Calculated properties

formula, symmetry, case, functional, calculated surface bandgap Eg [eV]
Ba2Sr2Bi2O, I4/mmm, "(210) surface, ending in Ba2Sr2Bi2O over Ba2Sr2Bi2O", r2SCAN+rVV10, 0.00